First-principles data

LiEuSb (101) surface (No. 62), top layer Li, then Sb by r2SCAN+rVV10 => vertical relaxation of surface lithium (negative towards the centre of the slab) -0.10 Å
ThTe₂I₂ (001) surface (No. 12), top layer Te, then 2 I by r2SCAN+rVV10 => vertical relaxation of surface tellurium (negative towards the centre of the slab) -0.01 Å
IrO3 (P6322), (10-10) surface, ending in half a plane of O over IrO2 by DFT (r2SCAN) => vertical relaxation of surface oxygen (negative towards the centre of the slab) 0.31 Å
body-centered cubic Mo (100) surface, top layer Mo, then Mo by DFT (r2SCAN) => vertical relaxation of surface molybdenum (negative towards the centre of the slab) -0.17 Å
half-Heusler TaCoSn (F-43m), (100) surface, ending in half a plane of Co over TaSn by DFT (r2SCAN) => vertical relaxation of surface cobalt (negative towards the centre of the slab) -0.09 Å
SrRu₃O₉ (010) surface (No. 11), top layer half a layer of SrO₃, then 3 O by DFT (r2SCAN) => vertical relaxation of surface strontium (negative towards the centre of the slab) 0.04 Å
La₂NiIrO₆ (113̄) surface (No. 14), top layer O, then 3 O by DFT (r2SCAN) => vertical relaxation of surface oxygen (negative towards the centre of the slab) -0.17 Å
Ba₂Ca₂Bi₂O (210) surface (No. 139), top layer Ba₂Ca₂Bi₂O, then Ba₂Ca₂Bi₂O by r2SCAN+rVV10 => vertical relaxation of surface barium (negative towards the centre of the slab) 0.12 Å, vertical relaxation of surface calcium (negative towards the centre of the slab) -0.34 Å, vertical relaxation of surface bismuth (negative towards the centre of the slab) -0.05 Å, vertical relaxation of surface oxygen (negative towards the centre of the slab) -0.39 Å
hexagonal La₂O₃ (101̄0) surface (No. 164), top layer half a layer of O, then LaO by DFT (r2SCAN) => vertical relaxation of surface oxygen (negative towards the centre of the slab) -0.65 Å
SrPd2Si2 (I4/mmm), (001) surface, ending in half a plane of Sr over Si by DFT (r2SCAN) => vertical relaxation of surface strontium (negative towards the centre of the slab) -0.14 Å
InF (001) surface (No. 129), top layer In, then 2 F by r2SCAN+rVV10 => vertical relaxation of surface indium (negative towards the centre of the slab) 0.14 Å
Rb2PtS2 (Immm), (001) surface, ending in Rb over PtS2 by r2SCAN+rVV10 (remark: The ionisation energy lies outside the usual range, so it may be wrong) => vertical relaxation of surface rubidium (negative towards the centre of the slab) -0.20 Å
cubic perovskite SrZrO₃ (110) surface, top layer half a layer of O, then SrZrO by DFT (r2SCAN) => vertical relaxation of surface oxygen (negative towards the centre of the slab) -0.63 Å
half-Heusler TiCoSb (110) surface, top layer TiCoSb, then TiCoSb by DFT (r2SCAN) => vertical relaxation of surface titanium (negative towards the centre of the slab) -0.17 Å, vertical relaxation of surface cobalt (negative towards the centre of the slab) -0.20 Å, vertical relaxation of surface antimony (negative towards the centre of the slab) 0.20 Å
EuPd₂P₂ (101) surface (No. 139), top layer half a layer of Eu, then Pd by DFT (r2SCAN) => vertical relaxation of surface europium (negative towards the centre of the slab) -0.20 Å
TaW (110) surface (No. 129), top layer TaW, then TaW by DFT (r2SCAN) => vertical relaxation of surface tantalum (negative towards the centre of the slab) -0.01 Å, vertical relaxation of surface tungsten (negative towards the centre of the slab) -0.09 Å